First-principles data

DFT (PBEsol) run on Ta3As4 (I4/mmm) finished: cell volume = 232.4 Å³, number of formula units Z = 2
BLYP run on NiPdSi2 (Pmm2, orthorhombic) finished: cell volume (Z = 1) = 56.54 Å³, volume per atom = 14.13 Å³
rSCAN run on Zn2CuBa (R-3m, rhombohedral) finished: cell volume (hexagonal axes) = 282.7 Å³, number of atoms in the cell = 12, volume per atom = 23.56 Å³
DFT (PBEsol) run on InSb-IV (Cmcm, orthorhombic) finished: cell volume (24 atoms) = 649.0 Å³
r2SCAN meta-GGA run on Mg10Hg2B18O39 (P3m1) finished: cell volume = 642.4 Å³, number of formula units Z = 1
DFT (PBE) run on Pd (Fm-3m, cubic) finished: cell volume = 61.07 Å³, number of atoms in the cell = 4, volume per atom = 15.27 Å³
r2SCAN meta-GGA run on Ti3Sc4N7 (R-3, rhombohedral) finished: cell volume (hexagonal axes, 84 atoms) = 875.3 Å³
HSE06 hybrid DFT run on CuAgS (Cmcm, orthorhombic) finished: cell volume = 230.8 Å³, number of formula units Z = 4